DFT results

Task: estimate the WC result for cubic perovskite BaMoO3 [Pm-3m].
Answer: unit cell volume 65.23 Å³ and number of formula units Z 1